Simulation summary

1. Mo3V13 (space group Amm2): r²SCAN unscreened Drude plasma energy 6.36 eV, minimum unscreened ħω_p over polarizations 6.30 eV, energy of the lowest plasmon mode 10.90 eV, localized surface plasmon resonance quality factor −ε_1/ε_2 at 633 nm 0.03, solar absorptance α_s (opaque) 35 %, daylight transmittance of a 10 nm film 17 %
2. SmPdSb (space group P63/mmc): r²SCAN unscreened Drude plasma energy 1.88 eV, minimum unscreened ħω_p over polarizations 1.26 eV, energy of the lowest plasmon mode 13.58 eV, solar absorptance α_s (opaque) 51 %, daylight transmittance of a 10 nm film 28 %, width of the hyperbolic frequency range 0.10 eV
3. AgPd3Mg2 (space group Cmmm): r²SCAN unscreened Drude plasma energy 6.20 eV, minimum unscreened ħω_p over polarizations 5.68 eV, localized surface plasmon resonance quality factor −ε_1/ε_2 at 633 nm 0.54, solar absorptance α_s (opaque) 33 %, daylight transmittance of a 10 nm film 32 %, width of the hyperbolic frequency range 0.00 eV
4. Ir2HfAl (space group P4/mmm): r²SCAN unscreened Drude plasma energy 5.14 eV, minimum unscreened ħω_p over polarizations 1.97 eV, energy of the lowest plasmon mode 18.11 eV, solar absorptance α_s (opaque) 45 %, daylight transmittance of a 10 nm film 34 %, width of the hyperbolic frequency range 0.76 eV
5. Rh2Zr4N (space group Fd-3m): r²SCAN unscreened Drude plasma energy 2.00 eV, solar absorptance α_s (opaque) 45 %, daylight transmittance of a 10 nm film 29 %, ⟨ε_2^inter⟩ (800–2500 nm) 42
6. ScMg3Pd2 (space group Pmc21): r²SCAN unscreened Drude plasma energy 4.40 eV, minimum unscreened ħω_p over polarizations 3.92 eV, energy of the lowest plasmon mode 10.85 eV, localized surface plasmon resonance quality factor −ε_1/ε_2 at 633 nm 0.79, solar absorptance α_s (opaque) 30 %, daylight transmittance of a 10 nm film 31 %
7. Zn9LaCa2 (space group R-3m): r²SCAN unscreened Drude plasma energy 4.20 eV, minimum unscreened ħω_p over polarizations 3.67 eV, energy of the lowest plasmon mode 11.76 eV, localized surface plasmon resonance quality factor −ε_1/ε_2 at 633 nm 0.93, solar absorptance α_s (opaque) 29 %, daylight transmittance of a 10 nm film 26 %
8. PdTi2HfN (space group P4/mmm): r²SCAN unscreened Drude plasma energy 3.28 eV, minimum unscreened ħω_p over polarizations 3.17 eV, energy of the lowest plasmon mode 10.86 eV, solar absorptance α_s (opaque) 47 %, daylight transmittance of a 10 nm film 25 %, width of the hyperbolic frequency range 0.00 eV
9. Sn4PTe2Se (space group P2/m): r2SCAN+rVV10 unscreened Drude plasma energy 4.11 eV, minimum unscreened ħω_p over polarizations 3.73 eV, energy of the lowest plasmon mode 15.47 eV, localized surface plasmon resonance quality factor −ε_1/ε_2 at 633 nm 0.27, solar absorptance α_s (opaque) 34 %, daylight transmittance of a 10 nm film 10 %
10. SnRu5Sc4 (space group P4/mmm): r²SCAN unscreened Drude plasma energy 5.76 eV, minimum unscreened ħω_p over polarizations 4.03 eV, energy of the lowest plasmon mode 11.63 eV, solar absorptance α_s (opaque) 44 %, daylight transmittance of a 10 nm film 32 %, width of the hyperbolic frequency range 0.00 eV
11. AlRu5Zr4 (space group P4/mmm): r²SCAN unscreened Drude plasma energy 4.37 eV, minimum unscreened ħω_p over polarizations 3.28 eV, energy of the lowest plasmon mode 13.59 eV, solar absorptance α_s (opaque) 46 %, daylight transmittance of a 10 nm film 21 %, width of the hyperbolic frequency range 0.00 eV
12. Ga2Rh4MgY (space group P4/mmm): r²SCAN unscreened Drude plasma energy 3.86 eV, energy of the lowest plasmon mode 14.82 eV, solar absorptance α_s (opaque) 47 %, daylight transmittance of a 10 nm film 25 %, width of the hyperbolic frequency range 0.00 eV, ⟨ε_2^inter⟩ (800–2500 nm) 27
13. Ag4AlSn (space group P4/mmm): r²SCAN unscreened Drude plasma energy 6.17 eV, minimum unscreened ħω_p over polarizations 4.95 eV, energy of the lowest plasmon mode 10.52 eV, localized surface plasmon resonance quality factor −ε_1/ε_2 at 633 nm 0.85, solar absorptance α_s (opaque) 24 %, daylight transmittance of a 10 nm film 18 %
14. ScMgAg3 (space group Cmcm): r²SCAN unscreened Drude plasma energy 4.54 eV, minimum unscreened ħω_p over polarizations 3.13 eV, energy of the lowest plasmon mode 10.04 eV, localized surface plasmon resonance quality factor −ε_1/ε_2 at 633 nm 0.47, solar absorptance α_s (opaque) 37 %, daylight transmittance of a 10 nm film 37 %
15. PtSr2SbN (space group P4/mmm): r2SCAN+rVV10 unscreened Drude plasma energy 4.78 eV, minimum unscreened ħω_p over polarizations 1.28 eV, energy of the lowest plasmon mode 7.50 eV, onset of interband transitions 0.47 eV, solar absorptance α_s (opaque) 53 %
16. YHg (space group Pm-3m): r²SCAN unscreened Drude plasma energy 4.86 eV, energy of the lowest plasmon mode 7.22 eV, solar absorptance α_s (opaque) 46 %, daylight transmittance of a 10 nm film 27 %, ⟨ε_2^inter⟩ (800–2500 nm) 13